Simulation summary

[r²SCAN] orthorhombic ScFe2Si2 (Pbcm), temperature: 300 K: lattice thermal conductivity (a) = 13 W/(m K), lattice thermal conductivity (b) = 15 W/(m K), lattice thermal conductivity (c) = 19 W/(m K)
[r²SCAN] tetragonal europium fluorochloride (P4/nmm), temperature: 600 K: lattice thermal conductivity (a) = 1.7 W/(m K), lattice thermal conductivity (b) = 1.7 W/(m K), lattice thermal conductivity (c) = 0.99 W/(m K)
[r²SCAN] orthorhombic Li4TaN3 (Ibca), temperature: 300 K: lattice thermal conductivity (a) = 6.8 W/(m K), lattice thermal conductivity (b) = 6.5 W/(m K), lattice thermal conductivity (c) = 6.2 W/(m K)
[r²SCAN+U] monoclinic Ca2TaWO6 (P21/c), temperature: 300 K: lattice thermal conductivity (a) = 6.1 W/(m K), lattice thermal conductivity (b) = 6.0 W/(m K), lattice thermal conductivity (c) = 5.9 W/(m K)